| Crystal | Space group | Theory | Lattice thermal conductivity along the most conductive direction at 300 K (dispersion-corrected r2SCAN) [W/(m·K)] |
|---|---|---|---|
| ZrGeTe4 | Cmc21 | r2SCAN+rVV10 | 7.4 |
| orthorhombic tin monosulfide | Pnma | r2SCAN+rVV10 | 4.2 |